Calculated properties

[r2SCAN+rVV10] Zn4AsPI2 (space group I-4, No. 82): conventional cell volume = 415.8 Å³, number of atoms in the cell = 16, volume per atom = 25.99 Å³
[DFT-PBEsol] BeHg3Te4 (space group I-42m): conventional cell volume = 491.9 Å³, number of atoms in the cell = 16, volume per atom = 30.74 Å³
[DFT-r2SCAN] Sr2In3Al (space group P3m1): conventional cell volume = 171.8 Å³, number of atoms in the cell = 6, volume per atom = 28.63 Å³
[DFT-PBEsol] FePtPdCu (space group I-4m2): conventional cell volume = 106.1 Å³, number of atoms in the cell = 8
[PET-OMAD-S (machine-learned potential)] CsNaClI (space group R3m, No. 160): conventional cell volume (hexagonal axes) = 436.3 Å³, number of formula units Z = 3
[r2SCANh] Mg6Nb5O17(PO4) (space group P1, No. 1): conventional cell volume = 408.9 Å³, number of formula units Z = 1, volume per atom = 12.39 Å³
[DFT-PBE] Ca7Pt3 (space group P6_3mc, No. 186): conventional cell volume (20 atoms) = 579.0 Å³
[GFN1-xTB (tight binding)] bct Si (space group I4/mmm, No. 139): conventional cell volume (8 atoms) = 185.1 Å³
[MACE-MPA-0 (machine-learned potential)] Mg2Hg2SeTe3 (space group P3m1, No. 156): conventional cell volume = 275.4 Å³, number of formula units Z = 1
[r2SCANh] Sn4GeTe4Se (space group R3m): conventional cell volume (hexagonal axes) = 929.7 Å³, number of formula units Z = 3
[r2SCAN+rVV10] InSbTe3 (space group Pnma): conventional cell volume = 697.4 Å³, number of formula units Z = 4
[DFT-r2SCAN] PaPt2Al (space group P6_3/mmc, No. 194): conventional cell volume (Z = 2) = 151.3 Å³
[DFT-r2SCAN] Pt2CoIn (space group P4/mmm): conventional cell volume = 62.10 Å³, number of atoms in the cell = 4, volume per atom = 15.52 Å³
[DFT-HSE06] In4BSb5 (space group R3m): conventional cell volume (hexagonal axes) = 949.9 Å³, number of formula units Z = 3
[DFT-r2SCAN] ZrGaAl6 (space group Cmmm, No. 65): conventional cell volume (16 atoms) = 271.2 Å³
[DFT-r2SCAN] Zn2AlIn3Si2N8 (space group C2, No. 5): conventional cell volume = 387.8 Å³, number of formula units Z = 2, volume per atom = 12.12 Å³
[DFT-r2SCAN] PtAlGe (space group F-43m, No. 216): conventional cell volume = 208.1 Å³, number of formula units Z = 4
[DFT-PBEsol] Ga2SnSiS6 (space group P1, No. 1): conventional cell volume = 225.9 Å³, number of atoms in the cell = 10, volume per atom = 22.59 Å³
[DFT-r2SCAN] ZnWSiN4 (space group R3m): conventional cell volume (hexagonal axes) = 240.7 Å³, number of formula units Z = 3
[BEEF-vdW] B33 HfPt: conventional cell volume (Z = 4) = 152.5 Å³
[DFT-PBEsol] cubic CaTiO3 (space group Pm-3m): conventional cell volume = 56.67 Å³, number of atoms in the cell = 5
[DFT-PBEsol] PtNi3GeSi3 (space group Pm): conventional cell volume (Z = 1) = 103.6 Å³
[r2SCAN+rVV10] C26H34N2O4 (space group P1, No. 1): conventional cell volume = 567.6 Å³, number of atoms in the cell = 66
[DFT-r2SCAN] TaNb3C2Sb2 (space group P3m1, No. 156): conventional cell volume = 127.4 Å³, number of formula units Z = 1, volume per atom = 15.92 Å³